With DFT-PBEsol, we obtain for Sn₅Ge₄C₃ (P3m1, No. 156) a volume of the conventional unit cell (12 atoms) of 234.3 Å³. Calculations on SnGe₂Te₃ (Cm, No. 8) with SevenNet-l3i5 (machine-learned potential) yield a volume of the conventional unit cell (12 atoms) of 363.5 Å³. Calculations on K₂C₄N₄IBr (C2/m, No. 12) with PET-MAD-S 1.6 (machine-learned potential) yield a volume of the conventional unit cell of 599.1 Å³ and a number of atoms in the cell of 24. Calculations on In₃AlN₄ (R3̄m, No. 166) with DFT-PBEsol yield a volume of the conventional unit cell (hexagonal axes) of 275.7 Å³ and a number of formula units Z of 3. Calculations on Mo2PdCu (I4/mmm) with DFT-r2SCAN yield a volume of the conventional unit cell of 114.4 Å³, a number of atoms in the cell of 8 and a volume per atom of 14.30 Å³. Calculations on GeTi₃O₈ (Pmmm, No. 47) with DFT-PBEsol yield a volume of the conventional unit cell of 121.8 Å³ and a number of formula units Z of 1. With DFT-PBEsol, we obtain for ScZr2Au3Al3 (Amm2) a volume of the conventional unit cell (Z = 2) of 326.9 Å³. Calculations on ScMn (P4/mmm, No. 123) with DFT-r2SCAN yield a volume of the conventional unit cell of 38.84 Å³ and a number of formula units Z of 1. Calculations on Mg₄HgSe₅ (R3m, No. 160) with DFT-HSE06 yield a volume of the conventional unit cell (hexagonal axes) of 810.3 Å³, a number of formula units Z of 3 and a volume per atom of 27.01 Å³. With DFT-r2SCAN, we obtain for ZnWO₄ (P2/c, No. 13) a volume of the conventional unit cell of 131.5 Å³, a number of atoms in the cell of 12 and a volume per atom of 10.96 Å³. Calculations on Pb₃Sn₃Se₄Te₂ (C2/m, No. 12) with PET-OMAD-S (machine-learned potential) yield a volume of the conventional unit cell of 697.8 Å³, a number of formula units Z of 2 and a volume per atom of 29.07 Å³. With DFT-PBEsol, we obtain for Hf₃RuCu₂ (P4/mmm, No. 123) a volume of the conventional unit cell (6 atoms) of 98.27 Å³ and a volume per atom of 16.38 Å³. With DFT-PBEsol, we obtain for La₃CoGa₅ (P6̄2m, No. 189) a volume of the conventional unit cell (9 atoms) of 189.2 Å³. With DFT-r2SCAN, we obtain for Be₃P₂ (P4₂/nmc, No. 137) a volume of the conventional unit cell (Z = 8) of 528.4 Å³. With DFT-r2SCAN, we obtain for Ba₄YBi₂TaO₁₂ (R3, No. 146) a volume of the conventional unit cell (hexagonal axes) of 948.6 Å³ and a number of formula units Z of 3. With DFT (LDA), we obtain for Bi₂SSeTe (R3m, No. 160) a volume of the conventional unit cell (hexagonal axes, Z = 3) of 420.7 Å³. With DFT-r2SCAN, we obtain for Cs₂IF (R3̄m, No. 166) a volume of the conventional unit cell (hexagonal axes) of 479.0 Å³ and a number of atoms in the cell of 12. With PET-OMAD-S+D3(BJ) (machine-learned potential), we obtain for PbSnBr6 (R3) a volume of the conventional unit cell (hexagonal axes, Z = 3) of 748.8 Å³. With r²SCAN+D3(BJ)+SOC, we obtain for MgZn2SeTe2 (Imm2) a volume of the conventional unit cell of 330.1 Å³ and a number of formula units Z of 2. With r²SCANh, we obtain for CdZn₇Ta₈O₂₈ (C2, No. 5) a volume of the conventional unit cell of 1156 Å³ and a number of formula units Z of 2. Calculations on CsKIBr (Pmma, No. 51) with DFT-PBE yield a volume of the conventional unit cell of 473.0 Å³ and a number of atoms in the cell of 8. With DFT-PBE, we obtain for Co₂RhPt (P3m1, No. 156) a volume of the conventional unit cell (8 atoms) of 105.8 Å³. With DFT-r2SCAN, we obtain for CeTiGe₂ (I4₁/amd, No. 141) a volume of the conventional unit cell of 672.0 Å³, a number of atoms in the cell of 32 and a volume per atom of 21.00 Å³. With MACE-MPA-0 (machine-learned potential), we obtain for Sn₇S₅Se₂ (C2/m, No. 12) a volume of the conventional unit cell (28 atoms) of 725.1 Å³.